When AgAlGeO4 (I-4) (-2.4% biaxial strain in the (001) plane) is calculated with HSE06, the calculated minimum direct band gap is 2.376 eV. We ran r²SCAN on hexagonal intermetallic Ti3Fe2Al3 (#189) and found that its calculated bandgap is 0.0 eV. When cubic zinc beryllium telluride (Zn3BeTe4) (#215) is calculated with r2SCAN+rVV10 and r2SCAN, the hole Fröhlich coupling constant is 0.498, the hole polaron binding energy is 14 meV, the m* (hole polaron) is 0.60 m0 and the mean polar LO phonon energy is 29 meV. When the (0001) surface plane of rhombohedral magnesium cobalt oxide (MgCoO3) (#148) (13.5 Å thin film) is calculated with PET-OMat-S (machine-learned potential), the surface energy γ is 0.8 J/m^2. We ran r²SCAN on trigonal InGeTaO6 (#163) and found that its electron effective mass for density of states calculations is 0.42 m0, its 300 K effective density of conduction-band states N_C is 6.8e+18 per cm³, its gap to the next-higher conduction band is 0.16 eV, its hole effective mass m_p* is 3.5 m0, its hole DOS effective mass is 13 m0 and its effective valence band density of states (300 K) is 1.1e+21 per cm³. When rhombohedral Sc2GeBr2 (#166) (temp. 300 K) is calculated with r2SCAN+rVV10, the cubic anharmonic force as a percentage of the harmonic force at classical thermal displacements is 19, the percentage share of four-phonon interactions in the scattering of heat-conducting phonons is 6 and the 100 × κ_C/(κ_P + κ_C) is 2. Measurements on CrB (Cmcm) find a work function of 3.03 eV (298 K). We ran r²SCAN on tetragonal CrB(114) surface and found that its workfunction is 4.6 eV. When rhombohedral ordered Ga0.75Al0.25As0.75Sb0.25 (#160) is calculated with LDA (remark: doubtful: it includes the strain energy of another functional's geometry), the ΔE_f is -0.3 eV/atom. We ran r2SCAN+rVV10 on Nb3B2(111) on top of YB12(111) and found that its work of separation per unit area is 5.55 J/m^2 and its shortest interatomic distance across the interface is 1.70 angstrom. When the S_{O} defect in rh-In2O3 is calculated with DD-RSH-CAM (remark: further charges may be stable), the (4+/2+) defect level above the top of the valence band is 1.95 eV, the (4+/2+) defect level below the bottom of the conduction band is 1.76 eV, the (2+/0) defect level above the top of the valence band is 2.10 eV and the (2+/0) defect level below the bottom of the conduction band is 1.61 eV. When rhombohedral ordered Mg0.4Zn0.6S0.2Se0.8 (#160) is calculated with HSE06, the calculated bandgap is 2.7 eV. We ran r2SCAN+rVV10 on monoclinic Cs2SiSe3 (#12) and found that its bulk/shear modulus ratio is 2.29, its speed of sound (longitudinal) is 2.53 km/s, its transverse speed of sound is 1.33 km/s, its mean acoustic wave velocity is 1.48 km/s, its Debye temperature is 133 K and its κ_L,min is 0.26 W/m-K. When rhombohedral ordered Ba0.5Ca0.5RuO4 (#148) is calculated with r²SCAN (remark: without LO-TO splitting), the top zone-centre optical mode is 852 cm-1. We ran r²SCAN on BaSr2Al2Sn2 (Immm) and found that its total DOS at the Fermi energy calculated with SOC is 0.30 per eV per atom. We ran DD-r2SCANH on Ge substituting for N in Zr2N2Se (P63/mmc) (1 in 16) and found that its calculated highest occupied to lowest unoccupied eigenvalue gap is 0.445 eV, its total spin magnetic moment of the cell is 1 Bohr magnetons and its maximum local spin moment is 0.202 Bohr magnetons. When a film of Os(0001) on La2SiO5(−101) is calculated with r2SCAN+rVV10 (remark: this method failed a lab check: a work of adhesion's change between two substrates), the interface separation energy is 1.31 J/m^2, the W_adh (upper limit 2 × metal surface energy) is 1.31 J/m^2 and the angle of contact is 130 degrees. We ran r2SCAN+rVV10 on monoclinic manganese palladium antimonide (MnPdSb6) (#12) and found that its closest Mn–Sb contact distance is 2.67 angstrom and its closest Pd–Sb contact distance is 2.68 angstrom. We ran PBEsol on rhombohedral sodium cadmium iodide (NaCdI3) (#148) and found that its ε_s is 10. When hexagonal intermetallic CrRu3 (#194) is calculated with r²SCAN, the incompressibility is 243 GPa. When electron transport in rhombohedral barium magnesium platinum oxide (Ba3MgPtO6) (#167) is calculated with HSE06 + SOC (remark: The electrons are so heavy that they may hop rather than move in bands, which the calculation assumes), the thermoelectric power (TEP) at 600 K with doping of 1e+18 per cubic centimetre is -839 μV K⁻¹, the thermoelectric power (TEP) at 600 K with doping of 1e+19 per cubic centimetre is -640 μV K⁻¹, the thermoelectric power (TEP) at 600 K with doping of 1e+20 per cubic centimetre is -442 μV K⁻¹ and the thermoelectric power (TEP) at 600 K with doping of 1e+21 per cubic centimetre is -244 μV K⁻¹. In the lab, Yb on Si (amorphous) shows a Schottky barrier for holes of 0.97 eV (film, hydrogenated a-Si:H, slightly B-doped p-type, approximate value, diode quality factor 1.32). When an Yb/Si(111) Schottky contact is calculated with r2SCAN with HSE06 band edges, the Φ_Bn is 0.33 eV and the Φ_Bp is 0.79 eV. When Ag2MgGeS4 (Pmn21) is calculated with r²SCAN (remark: without LO-TO splitting), the top zone-centre optical mode is 391 cm-1. We ran r2SCAN+rVV10 on monoclinic KZrPS5 (#12) and found that its energy above the convex hull is 0.0 meV per atom, its cohesive energy per atom is 4.42 eV/atom and its mass per unit volume is 2.57 g/cm^3. We ran N12 on CsAuO (Cmcm) and found that its electron band mass is 1.09 m0.